HgPtVLi (F-43m) by DFT (PBEsol) => calculated energy band gap 0.44 eV
ZnAgPdLa (R3m) by DFT (r2SCAN) => calculated energy band gap 0.00 eV